Sr-Y-Ga compound SrYGa4 (space group I-4m2, no. 119)
functional: r²SCAN
CIE L*: 71
redness (a*): 2
colour coordinate b*: 0.00
C* (CIELAB color): 2

Zn2SnGeN4 (space group Pmn21, no. 31), absolute temperature 300 K
functional: r²SCAN
phonon frequency at 50% of cumulative κ_lat (grain size 100 nm): 98 1/cm
phonon frequency at 90% of cumulative κ_lat (grain size 100 nm): 204 1/cm

Ce-Zn compound CeZn3 (space group Pnma, no. 62)
functional: r²SCAN
bulk modulus B_0: 62 GPa

C12H28Cl2CuN4O2 (space group P-1, no. 2)
functional: r2SCAN+rVV10 shifted to the HSE06 gap
n(0): 1.64
high-frequency relative permittivity: 2.70
refractive index n (λ = 589 nm): 1.66
long-wavelength refractive-index anisotropy: 0.055
birefringence at 589 nm: 0.064
ν_d: 40

RbIO3 (space group R3m, no. 160)
functional: r²SCAN
electron Fröhlich coupling constant: 2.97
polaron binding energy E_pol (electron): 94 meV
electron-polaron mass m_pol: 1.1 m_0
valence-band Fröhlich constant: 4.23
hole-polaron binding energy E_b: 138 meV
polaron-renormalized hole effective mass: 3.6 m_0

LaAg3 (space group Cmcm)
functional: r²SCAN
energy width ΔE of the hyperbolic window: 0.00 eV
average interband dielectric loss factor ε″ over the 800–2500 nm band: 38

ZrRhCuIn (space group F-43m), (110) surface, 11.3 Å film
functional: WC
workfunction: 3.8 eV

PbBAsO5 (space group P31)
functional: r²SCAN
remark: signs depend on the cell's orientation
piezoelectric charge constant (d11): 1.8 pC/N
piezoelectric charge constant (d14): 3.0 pC/N
piezoelectric charge constant (d15): 0.0 pC/N
piezoelectric charge constant (d22): 0.6 pC/N
piezoelectric charge constant (d31): 0.1 pC/N
piezoelectric charge constant (d33): -1.6 pC/N